{"formula": "CsXeF2(BF4)", "sg": "P3m1", "xc": "r²SCANh", "net magnetization [μB/atom]": 0.00}
{"formula": "Cs4Au3F13", "sg": "I-4m2", "xc": "r²SCAN", "volume per atom [Å³/atom]": 24.3}
{"formula": "NaMgI3", "sg": "C2/m", "xc": "r²SCAN", "volume per atom [Å³/atom]": 35.6}
{"formula": "Na2Se2", "sg": "P6_3/mmc", "xc": "HSE", "calculated VBM–CBM gap [eV]": 1.42}